* In2Mg2Se5 in No. 5: r2SCAN meta-GGA density 4.36 g/cm³, energy above competing phases 24 meV/atom, cohesive energy 3.35 eV/atom
* AlZrHf2N in No. 63: r2SCAN meta-GGA density 9.62 g/cm³, energy above competing phases 1 meV/atom, cohesive energy 6.42 eV/atom, states at Fermi level 0.47 per eV per atom
* Hg4MgTbLi in No. 119: DFT (PBEsol) density 11.36 g/cm³, states at Fermi level 0.31 per eV per atom
* TiSc2B4H2 in No. 166: r2SCAN meta-GGA density 3.73 g/cm³, energy above competing phases 65 meV/atom, cohesive energy 5.54 eV/atom, states at Fermi level 0.34 per eV per atom
* Cd2P2Se6 in R-3: vdW-DF3-opt2 density 5.16 g/cm³, energy above competing phases -46 meV/atom [observed: density 5.03 g/cm³ (rhombohedral, experimental)]
* hexagonal MoTe2: r2SCAN+D4 density 6.85 g/cm³, energy above competing phases 28 meV/atom [observed: density 7.7 g/cm³ (hexagonal, 298 K)]
* Os2CoMo in No. 63: r2SCAN meta-GGA density 16.63 g/cm³, energy above competing phases 35 meV/atom, cohesive energy 6.65 eV/atom, states at Fermi level 0.48 per eV per atom
* NiYC2 in No. 38: r2SCAN+rVV10 density 5.93 g/cm³, energy above competing phases -77 meV/atom, cohesive energy 6.62 eV/atom, states at Fermi level 0.27 per eV per atom